Task: estimate the r²SCAN + SOC result for electrons in Zn4P6N12S (I-43m).
Answer: maximum PF/τ at room temperature 6.2 ×10¹⁰ W/(m K² s), maximum PF/τ at 600 K 19 ×10¹⁰ W/(m K² s) and maximum PF/τ at 900 K 32 ×10¹⁰ W/(m K² s)

Q: What does r2SCAN give for Sc2MnPd5 (Pbam)?
A: The volume per atom is 16 Å3/atom.

Q: What does HSE06 give for La2 O9 Si3 (P63/m)?
A: The calculated energy gap is 6.1 eV.

Task: estimate the r²SCAN+rVV10 result for trigonal Mg3Nb6O11(10-10) with an orthorhombic RuGa2(111) overlayer.
Answer: W_sep 1.77 J m⁻², d_min (film–substrate) 1.92 Å and dipole-induced potential shift at the interface 0.574 eV

Q: What does r²SCAN+rVV10 with HSE06 band edges give for a sulfur-on-bismuth antisite in Bi2 La4 S9 (Pnma) (4c site (0.06, 0.25, 0.57), most favorable growth conditions for this defect)?
A: The formation energy (charge +1, Fermi level at VBM) is 1.71 eV, the formation energy (charge 0, Fermi level at VBM) is 2.53 eV and the formation energy (charge -1, Fermi level at VBM) is 3.10 eV.

Q: What does r2SCAN give for Ag2ZnAl (P2/m)?
A: The density of states at the Fermi energy is 0.26 per eV per atom.

Task: estimate the r2SCAN result for Al1 Na1 S2 (I-42d).
Answer: calculated energy gap 4.4 eV

Q: What does r²SCAN + SOC give for Ca2 N3 Nb1 (C2/c)?
A: The intrinsic Seebeck coefficient along the direction of highest electrical conductivity at 900 K is 14 μV K⁻¹, the thermoelectric power of the undoped crystal along its second-best conducting axis at 900 K is -201 μV K⁻¹ and the 900 K undoped thermopower along the axis of third-highest σ is -294 μV K⁻¹.